Computed values

Within r2SCAN, Sr$_3$Al$_2$Ge$_2$ (Immm) is found to have an aluminum 3p occupation number per atom of 2.5, a centre of gravity of the occupied Al 3p states with respect to the Fermi energy of -2.60 eV, a germanium 4s occupation number per atom of 1.5, a centre of gravity of the occupied Ge 4s states with respect to the Fermi energy of -8.46 eV, a germanium 4p occupation number per atom of 3.8 and a centre of gravity of the occupied Ge 4p states with respect to the Fermi energy of -2.09 eV.
Within r2SCAN, the (100) surface of CrGa (Pnma) is found to have a work function Φ of 4.4 eV.